First-principles data

At the PBE+D3(BJ) level, BiSbSeTe2 (C2/m) shows a conventional cell volume (Z = 4) of 614.5 Å³.

At the r2SCAN level, ZnAu2Ca3 (Pnma) shows a unit cell volume of 619.0 Å³ and a number of atoms in the cell of 24.

According to r2SCAN, Ga2PtRhCa (P4/nmm) has a unit-cell volume of 184.6 Å³ and a number of formula units Z of 2.

According to r2SCAN+rVV10, ZrCs2Cl4F2 (C2/m) has a conventional cell volume of 519.5 Å³ and a number of atoms in the cell of 18.

At the LDA level, AlBN2 (Pmm2) shows a volume of the unit cell of 174.6 Å³ and a number of formula units Z of 4.

According to r2SCAN+D3(BJ)-ATM, MoNb5 (Cmmm) has a unit cell volume (12 atoms) of 208.7 Å³ and a volume per atom of 17.40 Å³.

At the r2SCAN level, Rb2KAs (Cmcm) shows a volume of the conventional unit cell (16 atoms) of 651.6 Å³ and a volume per atom of 40.73 Å³.

At the CHGNet 0.3.0 (machine-learned potential) level, BC8 Sn shows a unit cell volume (16 atoms) of 537.1 Å³.

According to r2SCAN, RuNaCs2Cl6 (P-3m1) has a unit cell volume of 297.3 Å³ and a number of atoms in the cell of 10.

At the PBEsol level, ScAgIn2 (Pm-3m) shows a volume of the conventional unit cell (16 atoms) of 329.2 Å³.

According to optB88-vdW, CuRh3Mg4 (R-3m) has a conventional cell volume (hexagonal axes) of 359.4 Å³, a number of formula units Z of 3 and a volume per atom of 14.97 Å³.

According to MACE-MPA-0 (machine-learned potential), Ga2InNi6Mn3 (P-3m1) has a volume of the conventional unit cell (Z = 1) of 154.7 Å³ and a volume per atom of 12.89 Å³.